According to r2SCAN meta-GGA, Heusler CuAuZn2 [Fm-3m] has a net magnetic moment of 0.00 μB/atom.

At the r2SCAN meta-GGA level, NASICON-type AgTi2(PO4)3 shows a mean linear thermal expansion (1000 K) of 1.9 ppm/K.

At the HSE06 hybrid DFT level, Lu2O2Se [P-3m1] shows a theoretical least direct gap of 3.11 eV, a theoretical band gap with spin-orbit coupling of 2.86 eV and a theoretical least direct gap with spin-orbit coupling of 2.95 eV.

At the HSE12 level, intermetallic Na2Li2CaBi2 [R-3m] shows a theoretical band gap of 1.12 eV.

According to r2SCAN meta-GGA, Mg5RhAu6 [Immm] has a theoretical band gap of 0.00 eV.

At the r2SCAN meta-GGA level, Li3BP2O8 [P-1] shows an elastic constant (C24) of 5.3 GPa, an elastic constant (C25) of 3.5 GPa, an elastic constant (C26) of -18.3 GPa, an elastic constant (C34) of 15.5 GPa, an elastic constant (C35) of 39.2 GPa and an elastic constant (C36) of -8.1 GPa.

At the r2SCAN meta-GGA level, Ca2ScUS6 (calcium scandium uranium sulfide) [P2_1/c] shows a theoretical band gap of 1.32 eV.

According to r2SCAN meta-GGA, intermetallic Zr3RhCu2 [Cmmm] has an interband ε2 (3 eV) of 8.9 and an interband ε2 (5 eV) of 11.

According to r²SCAN with the coupling to phonons, AlTi3N4 (aluminum titanium nitride) [Pm-3m] has a Sommerfeld coefficient γ in r2SCAN, with any correction for spin-orbit coupling of 12.12 mJ/(mol K²).

According to r2SCAN meta-GGA, K2EuF6 (potassium europium fluoride) [Immm] (at 300 K) has a frequency below which heat is carried in 100 nm grains (50%) of 57 cm-1 and a frequency below which heat is carried in 100 nm grains (90%) of 165 cm-1.

According to r²SCAN+rVV10 shifted to the HSE06 gap, Rb7H5S [Cmcm] has an onset of direct absorption at 1 per μm of 3.42 eV, a theoretical onset above band gap of 0.02 eV, an onset of direct absorption at 10 per μm of 4.00 eV, a direct absorption at 589 nm of 0.00 per μm and an efficiency of an ideal solar cell 0.5 μm thick by direct absorption of 1.1 %.

At the PET-MAD-S 1.6 (machine-learned potential) level, ordered TiGa0.5Al1.5 [R-3m] shows a bulk modulus of 107 GPa.